Simulation summary

Compound & Space group & Case & Theory & Remark & Result \\
\hline
MgPt$_{2}$Al$_{2}$ & P-3m1 & - & GGA-PBEsol & - & crystallographic density D$_{x}$ 9.40 g/cm^3; N(E$_{F}$) 0.34 per eV per atom \\
TiRuAgGa & I-4m2 & on the lattice of TiRuAgAl & GGA-PBE & - & computed band gap 0.00 eV \\
Rb3Sc2CrO6 & R-3m & - & GGA-PBEsol & the magnetic order is undecided & largest site-resolved magnetic moment 2.48 μ_B; magnetization 0.21 T; energy of the lowest non-ferromagnetic order relative to the ferromagnetic state 0.0 meV per magnetic atom \\
Ta$_{3}$Si & Pm-3n & on the lattice of V3Si & GGA-PBEsol & without LO-TO splitting & highest-frequency Γ mode without LO–TO splitting 436 cm^-1 \\